First-principles data

At the vdW-DF-cx level, PdCo7 in Fmmm shows a cell volume V (32 atoms) of 355.0 Å³.

At the r2SCAN level, Rb2CaCdAs2 in P-4m2 shows a cell volume V (Z = 1) of 189.9 Å³.

According to PBEsol, V4W3 in C2/m has a conventional cell volume of 197.5 Å³ and a number of atoms in the cell of 14.

According to HSE06, Li2MgS2 in P42/nmc has a volume of the unit cell of 182.9 Å³, a number of atoms in the cell of 10 and a volume per atom of 18.29 Å³.

According to PBE, MnB2 in P6/mmm (remark: not the ground state) has a unit cell volume (3 atoms) of 22.78 Å³.

At the PBEsol level, Zn2SnSiSbAs3 in P1 shows a unit-cell volume of 195.8 Å³ and a number of formula units Z of 1.

According to r2SCAN+D4, Cu2Ga3Se4Br3 in Pm has a unit cell volume (Z = 1) of 332.2 Å³.

At the HSE06 level, ScCu2Al3 in P6/mmm shows a unit cell volume of 94.84 Å³ and a number of formula units Z of 1.

According to rVV10, HfPtTe4 in P2/m has a unit cell volume of 178.4 Å³, a number of atoms in the cell of 6 and a volume per atom of 29.73 Å³.

According to r2SCAN, NiIr in C2/m has a conventional cell volume of 99.60 Å³, a number of atoms in the cell of 8 and a volume per atom of 12.45 Å³.

According to PBEsol, AgLiCuS2 in I-4m2 has a unit cell volume of 155.8 Å³ and a number of formula units Z of 2.

At the PBEsol level, NbMoN2 in Pnnm shows a cell volume of 82.69 Å³ and a number of formula units Z of 2.

At the optB88-vdW level, Cs2KRbAu4Se4 in Imm2 shows a conventional cell volume of 794.2 Å³, a number of atoms in the cell of 24 and a volume per atom of 33.09 Å³.

According to r2SCAN+rVV10, CaHf2SnS6 in C2/m has a conventional cell volume of 490.4 Å³ and a number of atoms in the cell of 20.

At the PBEsol level, MgCd2ZnS4 in Pmm2 shows a unit cell volume of 181.5 Å³ and a number of formula units Z of 1.

At the r2SCAN level, GePO2F5 in I212121 shows a conventional cell volume of 561.6 Å³ and a number of atoms in the cell of 36.

At the r2SCAN level, LiV2F7 in P-1 shows a volume of the conventional unit cell of 214.6 Å³ and a number of formula units Z of 2.

At the r2SCAN level, YZr2 in Cmcm shows a unit cell volume (Z = 4) of 314.4 Å³ and a volume per atom of 26.20 Å³.

At the r2SCAN+U level, CuMg8Ni15O24 in Cm shows a unit-cell volume of 882.2 Å³ and a number of atoms in the cell of 96.

At the r2SCAN level, MoMnNi2 in I4/mmm (remark: doubtful) shows a unit cell volume of 97.48 Å³ and a number of formula units Z of 2.

According to PBE, Cr2Fe2C in P4/mmm (remark: doubtful) has a conventional cell volume of 51.55 Å³ and a number of formula units Z of 1.

According to r2SCAN+rVV10, NaCl-type neptunium monotelluride has a unit-cell volume (8 atoms) of 246.6 Å³.

At the r2SCAN+rVV10 level, RbTl5O3 in P31m shows a unit cell volume (Z = 1) of 211.5 Å³.

According to r2SCAN+rVV10, ZnB4Sb3 in P1 has a cell volume V of 865.9 Å³, a number of atoms in the cell of 48 and a volume per atom of 18.04 Å³.